With r²SCAN + spin-orbit coupling, we obtain for MoFe14Ge (space group Cmmm) a spin magnetisation of 2.12 T.

With DFT-PBEsol, we obtain for the (11-20) surface of FeIr2Pd (space group R3m) (5.4 Å film) a mean density of states in a window of roughly ±0.2 eV centred on E_F of 1.196 states/eV per atom, a spin polarization P close to the Fermi level of 9.89 % and a maximum local spin moment of 2.865 Bohr magnetons.

With DFT (r2SCAN), we obtain for trigonal PdGeTeO₆ (space group P-31c) a main component V_zz of the EFG tensor at O of -12.3 ×10²¹ V/m², an O quadrupolar asymmetry parameter η_Q of 0.56, an O NQCC (absolute value) of 7.60 MHz and an O NQR frequency ν_NQR (highest line) of 2.16 MHz.

With DFT (r2SCAN), we obtain for cubic TiFe₄Au (space group F-43m) an imaginary part of the interband dielectric function at 3 eV of 15 and an imaginary part of the interband dielectric function at 5 eV of 6.9.

With DFT (r2SCAN), we obtain for an arsenic–gallium divacancy (V_As–V_Ga) in CuAu-I ordered In₀.₅Ga₀.₅As (space group P-4m2) (an ordered alloy) a metastable (-/0) charge transition level above the VBM of 0.17 eV and a metastable (2-/-) charge transition level above the VBM of 0.21 eV.

With DFT (r2SCAN), we obtain for hexagonal Y₂NiAs₂ (space group P6₃/mmc) a shear modulus of 54.5 GPa, a tensile modulus of 139 GPa, a Poisson ratio (ν) of 0.27, a ρ_calc of 6.22 g cm⁻³, a hydrostatic bulk modulus of 100 GPa and a universal anisotropic index of 0.15.

Calculations on a neutral Sb vacancy in YCuSb2 (space group P4/nmm) (site 2b at 0.75 0.25 0.5, Sb-rich) with DFT (r2SCAN) yield an unrelaxed E_form of 0.92 eV and a Δμ_tot of 0.0 Bohr magnetons.

With hybrid DFT (HSE06), we obtain for trigonal NaIn(BF₄)₂ (space group P-3) a calculated energy gap of 5.95 eV.

Calculations on trigonal B₃GaP₄ (space group P3m1) with MACE-MPA-0 (machine-learned potential) yield an elastic constant C44 of 59.82 GPa, a Poisson's ratio (Voigt–Reuss–Hill average) of 0.276, a Vickers hardness H_V from an empirical formula of 10.04 GPa, a longitudinal wave velocity of the polycrystalline aggregate of 7.843 km s⁻¹, a transverse sound velocity v_t of the polycrystalline aggregate of 4.364 km s⁻¹ and a Θ_D (elastic) of 608.5 K.

With DFT (r2SCAN), we obtain for rhombohedral ZrAl₈C₇ (space group R-3m) an electron-phonon coupling strength calculated with r2SCAN for 0.05 added electrons per atom of 0.35, an ω_log (r2SCAN, electron doping of 0.05 e/atom) of 32.9 meV, an anisotropic T_c at a doping of 0.05 electrons per atom (r2SCAN) of 5.0 K and a SC transition temperature (r2SCAN, electron-doped, 0.05 e⁻/atom) of 0.6 K.

Calculations on monoclinic BaAl₂As₂ (space group P2₁/c) with r²SCAN + spin-orbit coupling yield an energy separation of the spin-split valence bands of 0.00 meV, a valence-band spin-splitting strength α_v of 0.00 eV Å, a spin-splitting energy ΔE (CB) of 0.00 meV and a coefficient α of the linear-in-k spin splitting in the conduction band of 0.00 eV Å.

With r²SCAN + spin-orbit coupling, we obtain for tetragonal K₂Li₂TiS₄ (space group P4₂/mcm) an energy separation of the spin-split valence bands of 0.00 meV, a valence-band spin-splitting strength α_v of 0.00 eV Å, a spin-splitting energy ΔE (CB) of 0.00 meV and a coefficient α of the linear-in-k spin splitting in the conduction band of 0.00 eV Å.

With BLYP, we obtain for cubic Li₃PS₄ (space group P-43m) a lowest optical-branch frequency at the BZ center (negative for an imaginary mode) of 114.9 cm^-1.

Calculations on orthorhombic EuGe₂ (space group Cmmm) with DFT (r2SCAN) yield a magnetic moment per atom of 0.00 μ_B/atom.

Calculations on the (0001) facet of rhombohedral Ca₂Pd₆Si (space group R-3m) (10.1 Å film) with DFT (r2SCAN) yield an E_surf of 1.22 J/m^2.

With a hydrogen-like model (on r²SCAN+rVV10's band mass), we obtain for K at an interstitial site in tetragonal ordered Mg₀.₂₅Hg₀.₅Cd₀.₂₅Se (space group I-42m) (remark: a hydrogen-like estimate) a donor level below the CBM of 0.01 eV and an ionisation energy of the defect's deepest level with respect to the closer band edge of 0.01 eV.

With DFT (r2SCAN), we obtain for hexagonal Hf₂Ni₃Al (space group P6₃/mmc) a width of the hyperbolic frequency range of 0.00 eV and an average interband ε₂ between 800 and 2500 nm of 51.

Calculations on mobile electrons in β-CdUO₄ with r²SCAN + spin-orbit coupling (remark: The electrons are so heavy that they may hop rather than move in bands, which the calculation assumes) yield a S (300 K, doping 1e+18 cm⁻³) of -787 μV/K, a S (300 K, doping 1e+19 cm⁻³) of -588 μV/K, a S (300 K, doping 1e+20 cm⁻³) of -390 μV/K and a S (300 K, doping 1e+21 cm⁻³) of -197 μV/K.

With r²SCAN+rVV10 with HSE06 band edges, we obtain for H at an interstitial site in monoclinic Li₂SnSe₃ (space group Cc) (in the growth that favours it most) a charge-state +1 formation energy (E_F at the VB maximum) of 0.06 eV and a charge-state -1 formation energy (E_F at the VB maximum) of 3.32 eV.

Calculations on triclinic Ag₂AlTeSe₄ (space group P1) with r²SCAN+rVV10 yield a shear modulus of 10.3 GPa, a tensile modulus of 26.9 GPa, a Poisson ratio (ν) of 0.31, a ρ_calc of 5.55 g cm⁻³, a hydrostatic bulk modulus of 17.9 GPa and a universal anisotropic index of 4.4.

With DFT (r2SCAN), we obtain for the (110) surface of Pb3O4 (space group P42/mbc) (ending in Pb over O) an E_surf of 0.29 J/m^2.

With DFT (r2SCAN), we obtain for monoclinic Ba₂SmMgN₃ (space group P2₁) a ρ_calc of 5.96 g cm⁻³ and an energy relative to the most stable decomposition products of 80 meV atom⁻¹.

Calculations on rhombohedral Nb₄C₃ (space group R3m) with DFT (r2SCAN) yield a cell volume per atom of 12.5 Å³/atom.

Calculations on tetragonal AgRu₇ (space group P4/mmm) (on the lattice of AgCu7) with hybrid DFT (HSE06) yield a lowest optical-branch frequency at the BZ center (negative for an imaginary mode) of 97.34 cm^-1.